Simulation summary

| crystal | space group | method | density [g/cm³] |
|---|---|---|---|
| tetragonal strontium rhodium bismuth antimonide (Sr₂Rh₄BiSb₃) | P4̄m2 | DFT (r2SCAN) | 8.53 |